LaYAl₃ (Cmcm) / r²SCAN / cell volume V (20 atoms): 514.4 Å³ / volume per atom: 25.72 Å³
NbMo (Cmmm) / GGA-PBE / unit-cell volume: 67.15 Å³ / number of atoms in the cell: 4 / volume per atom: 16.79 Å³